We ran DFT-PBEsol on W5Sb4 in I4/m, tetragonal and found that its DOS within ~0.2 eV of EF is 0.578 states/eV per atom.
When the (101) surface of HfV2Ga4 in I4/mmm (16.0 Å film) is calculated with WC, the DOS within ~0.2 eV of EF is 0.603 states/eV per atom.
When Rh8Ga in I4/mmm (on the lattice of Mn8Ga) is calculated with optPBE-vdW, the DOS within ~0.2 eV of EF is 1.107 states/eV per atom.
When BaInCu2 in R3m, rhombohedral is calculated with r2SCAN+D3(BJ), the DOS within ~0.2 eV of EF is 0.515 states/eV per atom and the average band velocity magnitude at EF is 5.030 10⁵ m/s.